4H-SiC(000-1) covered by HfSi2 was studied in r2SCAN, where its specific interfacial energy equals 1.69 J m⁻².
ReSi on Si(111), with segregated Ca was studied in r2SCAN, where its specific interfacial energy equals 0.59 J m⁻².
Within r2SCAN, AlN(0001) covered by BePd is found to have a specific interfacial energy of 1.11 J m⁻².
Within r2SCAN, Mg3La on c-BN(110) is found to have a specific interfacial energy of 2.69 J m⁻².
BAs(001) covered by Nb was studied in r2SCAN, where its specific interfacial energy equals 0.16 J m⁻².
Within r2SCAN, Na on AlGaSb2(001) is found to have a specific interfacial energy of -1.22 J m⁻².
Within r2SCAN, ScGa3 on GaP(001) is found to have a specific interfacial energy of 0.58 J m⁻².
Within r2SCAN, O-terminated diamond(111) covered by YB12 is found to have a specific interfacial energy of -4.48 J m⁻².
YCu5 on 6H-SiC(000-1) was studied in r2SCAN, where its specific interfacial energy equals 1.25 J m⁻².
ScB2 on 6H-SiC(0001) was studied in r2SCAN, where its specific interfacial energy equals 0.82 J m⁻².
Within r2SCAN, 6H-SiC(000-1) covered by Y is found to have a specific interfacial energy of 0.68 J m⁻².
Within r2SCAN, GdSi2 on AlN(10-10) is found to have a specific interfacial energy of 1.70 J m⁻².